Crystal  Space group  Functional  Result
Al4HgCu  P4/mmm, no. 123  r²SCAN  volume of the unit cell 106.4 Å³; number of atoms in the cell 6
TbPm2Tl3Te6  C2/m, no. 12  r²SCAN+rVV10  volume of the unit cell (24 atoms) 840.2 Å³; volume per atom 35.01 Å³
Ru2MgSrO8  P-3m1, no. 164  r²SCAN  volume of the unit cell 189.8 Å³; number of formula units Z 1; volume per atom 15.82 Å³
NiPtFeMn  Pmmm, no. 47  SevenNet-l3i5 (machine-learned potential)  volume of the unit cell 50.71 Å³; number of formula units Z 1